First-principles data

compound  space group  system  method  remark  result
CaTiN₂  Pmmn, #59  -  r²SCAN  -  E_hull 0.0 meV per atom; cohesive energy Ec 5.73 eV atom⁻¹; crystallographic density Dx 3.60 g cm⁻³
CaY(BO₃)₂  R3̄, #148  -  r²SCAN  metallic, and in good metals electrons carry most of the heat  bulk modulus divided by modulus of rigidity 2.55; vl 6.83 km/s; transverse sound velocity 3.47 km/s; average sound velocity 3.89 km/s; Debye temperature 501 K; κph,min 1.4 W/(m K)
Hf₃TiP₄  P6̄m2, #187  P6̄m2 configuration, 0% heteroatomic pairs  r²SCAN  -  enthalpy of formation -1.40 eV atom⁻¹
KCNSe(010) slab  P2₁/c, #14  11.2 Å thick film  HSE06  -  calculated energy band gap 4.59 eV
C₁₂H₉Cl₅FeN₃P₃  P2₁/m, #11  -  r²SCAN+rVV10  -  E_hull 311 meV per atom; cohesive energy Ec 4.69 eV atom⁻¹; crystallographic density Dx 1.88 g cm⁻³
a-Zr₀.₅₁Si₀.₄₉O₂  -  -  r²SCAN+rVV10  a learned potential made the glass; this method failed its lab check; its conductivities tend to be low  Allen-Feldman thermal conductivity at 300 K 0.800 W/(m K); heat diffusivity at 300 K 0.382 mm²/s
iron pyroborate  P1̄, #2  -  HSE06  -  electronic dielectric constant 3.22; optical index n 1.80; birefringence Δn 0.113; normal-incidence reflectance below the band gap 0.081; electronic contribution to the polarizability 9.26 Å³ per formula unit
CaV₂O₅  Pmmn, #59  -  PET-OMat-S (machine-learned potential)  -  lowest optical phonon frequency at Γ (imaginary shown as negative) 73.92 1/cm
Y₃Mg₃RhPt₂  P6̄2m, #189  -  r²SCAN  -  enthalpy of formation -0.89 eV atom⁻¹
VFeP  Pnma  (210) surface  r²SCAN  -  WF 4.60 eV
PbBiMnO₆  P3̄1c, #163  -  r²SCAN  -  volume 13.0 A^3/atom
Cs₅TlI₆  C2/m, #12  -  r²SCAN+rVV10  -  electric field gradient (EFG) Vzz at thallium nuclei 0.53 ×10²¹ V/m²; electric field gradient asymmetry η at the thallium nucleus 0.26
Ge2SeS  Pmc21  N on Se's site, in the growth that favours it most  r²SCAN+rVV10 with HSE06 band edges  further charges may be stable  energy of formation for net charge 0 with the electron chemical potential at the VBM 2.16 eV; energy of formation for net charge -1 with the electron chemical potential at the VBM 2.42 eV
Ca₃NpN₄  I4/mmm, #139  -  HSE06  -  calculated smallest direct band-gap energy Eg,dir 2.72 eV
Ti₂W₃C₂N₃  P3m1, #156  -  PBEsol  -  volume 10.0 A^3/atom
hexagonal Bi₂Ge₂Te₅  P3̄m1, #164  -  HSE06  -  calculated smallest direct band-gap energy Eg,dir 1.03 eV; calculated electronic band gap Eg with SOC included 0.12 eV
cubic Cu(110)/tetragonal InGaP₂(100) [zincblende (110)] stack, fit 2  -  -  r²SCAN+rVV10  this method failed a lab check: work of separation  work of separation W_sep 1.81 J/m2
Nb₂PdTe₄  C2/m, #12  -  r²SCAN  -  bulk modulus K 73 GPa
LiAuO2  C2/m  -  r²SCAN  -  calculated energy band gap 1.59 eV
Cs₆Ag₂Br₃Cl  C2/m, #12  -  r²SCAN with spin–orbit coupling  -  spin splitting of the valence band 0.00 meV; valence-band spin-splitting strength αv 0.00 eV Å; conduction-band spin splitting 0.00 meV; linear spin-splitting coefficient of the conduction band 0.00 eV Å
Mg2MnCl6  -  S substituting for Cl (next to 1 Mg and 2 Mn) in a sheet, 1 in 18  r²SCAN  -  substitution energy E_sub 2.27 eV
hexagonal NdGa₂(0001)/tetragonal ThSiO₄(100) stack  -  -  r²SCAN+rVV10  -  shortest interatomic distance across the interface 2.47 Å; interface dipole 0.952 eV
NaCdPS₄  I4̄, #82  -  r²SCAN  -  volume 26.6 A^3/atom
YBi(PO₄)₂  I4̄m2, #119  electron carriers  r²SCAN with spin–orbit coupling  -  thermopower S with 1e+18 carriers/cm³ at 900 K -771 uV/K; thermopower S with 1e+19 carriers/cm³ at 900 K -573 uV/K; thermopower S with 1e+20 carriers/cm³ at 900 K -375 uV/K; thermopower S with 1e+21 carriers/cm³ at 900 K -184 uV/K